Simulation summary

| crystal | symmetry | method | result |
|---|---|---|---|
| NbPtSe4 | #10 | r2SCAN+D3(BJ) | unit cell volume (Z = 1) 134.9 Å³ |
| aluminum orthophosphate | #4 | PBEsol | unit cell volume 189.6 Å³; number of atoms in the cell 12 |
| CIr4 | #221 | PET-OMat-S (machine-learned potential) | unit cell volume 67.51 Å³; number of formula units Z 1 |
| O9Sr3Ta2Ti | #164 | HSE06 | unit cell volume (15 atoms) 190.2 Å³ |
| O5RuW | #51 | r2SCAN+rVV10 | unit cell volume (Z = 2) 180.0 Å³ |
| CuHfS3Tl | #63 | PBEsol | unit cell volume 490.2 Å³; number of formula units Z 4 |
| indium monoiodide | #194 | SCAN | unit cell volume 211.9 Å³; number of formula units Z 2 |
| AsCuHO4 | #7 | r2SCAN | unit cell volume 164.4 Å³; number of formula units Z 2 |
| Al2C4NbTi5 | #156 | r2SCAN | unit cell volume (12 atoms) 153.5 Å³; volume per atom 12.80 Å³ |
| V7Pd | Im-3m | r2SCAN | unit cell volume 213.3 Å³; number of atoms in the cell 16 |
| Cu2O6RuZr | #4 | r2SCAN | unit cell volume 223.0 Å³; number of atoms in the cell 20 |
| Ag2Rb2SnTe4 | #13 | r2SCAN+rVV10 | unit cell volume (Z = 2) 619.4 Å³ |
| Li2CS3 | C2/c | PBE | unit cell volume (24 atoms) 494.8 Å³ |
| CdCu2GeS3Te | #8 | r2SCAN+rVV10 | unit cell volume (Z = 2) 343.5 Å³ |
| Sc6Ga2O | Fm-3m | LDA | unit cell volume 623.9 Å³; number of formula units Z 4 |
| AlFe4Si3Th4 | #99 | r2SCAN | unit cell volume (Z = 1) 234.6 Å³; volume per atom 19.55 Å³ |
| As2Si7Zn | #119 | r2SCAN+rVV10 | unit cell volume 410.4 Å³; number of atoms in the cell 20; volume per atom 20.52 Å³ |
| LiSe3Ta | #161 | HSE06 | unit cell volume (hexagonal axes) 657.2 Å³; number of formula units Z 6; volume per atom 21.91 Å³ |
| Ag3CuSe2 | #155 | PET-OMAD-S (machine-learned potential) | unit cell volume (hexagonal axes) 364.2 Å³; number of atoms in the cell 18; volume per atom 20.23 Å³ |
| iridium monoboride | #187 | HSE06 | unit cell volume 21.20 Å³; number of atoms in the cell 2 |
| K3P7 | #161 | HSE06 | unit cell volume (hexagonal axes) 1799 Å³; number of atoms in the cell 60 |
| Ni3Ga2Al | P-3m1 | SevenNet-0 (machine-learned potential) | unit cell volume 73.31 Å³; number of atoms in the cell 6; volume per atom 12.22 Å³ |
| monoclinic tetrathiafulvalene (C6H4S4) | - | HSE06+D3(BJ) | unit cell volume 376.1 Å³; number of atoms in the cell 28 |
| Sn2CdBi2 | I4/mmm | PBEsol | unit cell volume (10 atoms) 292.7 Å³; volume per atom 29.27 Å³ |
| La2Te2S | R-3m | vdW-DF-C09 | unit cell volume (hexagonal axes, 15 atoms) 502.1 Å³; volume per atom 33.47 Å³ |
| Mg2Hf2Ir3 | R-3m | r2SCAN | unit cell volume (hexagonal axes, Z = 3) 383.0 Å³; volume per atom 18.24 Å³ |
| 3R-molybdenum(IV) sulfide | - | PET-OMAD-S+D3(BJ) (machine-learned potential) | unit cell volume (hexagonal axes, Z = 3) 145.5 Å³ |
| Br6PdTl2 | #225 | r2SCAN+rVV10 | unit cell volume (Z = 4) 1047 Å³ |
| Al2Au2SSe3 | #5 | PBEsol | unit cell volume 358.4 Å³; number of formula units Z 2 |
| CoMg31O32 | #166 | r2SCAN+U | unit cell volume (hexagonal axes) 1786 Å³; number of formula units Z 3 |
| trigonal elemental selenium | - | HSE06+D3 | unit cell volume 88.53 Å³; number of atoms in the cell 3; volume per atom 29.51 Å³ |
| AlBe2Gd3O8 | #14 | r2SCAN | unit cell volume (Z = 4) 591.9 Å³ |